Calculated properties

When TiZn2ON2 in #36 is calculated with DFT-r2SCAN, the valence-band separation Ev1 − Ev2 is 0.20 eV.

We ran r²SCAN+rVV10 on Ca2Ba2Sb2Se in #139 and found that its valence-band separation Ev1 − Ev2 is 0.00 eV.

We ran DFT-r2SCAN on VCu2KS4 in #40 and found that its valence-band separation Ev1 − Ev2 is 0.00 eV.

When C10H7NO2 in P-1 is calculated with r²SCAN+rVV10, the valence-band separation Ev1 − Ev2 is 0.14 eV.

When ScYSe3 in #62 is calculated with DFT-r2SCAN, the valence-band separation Ev1 − Ev2 is 0.10 eV.

We ran r²SCAN+rVV10 on C8H4FNO2 in #14 and found that its valence-band separation Ev1 − Ev2 is 0.00 eV.

We ran r²SCAN+rVV10 on C10H10AuClN2S2 in C2/c and found that its valence-band separation Ev1 − Ev2 is 0.00 eV.

When Ta2Se9 in #15 is calculated with r²SCAN+rVV10, the valence-band separation Ev1 − Ev2 is 0.02 eV.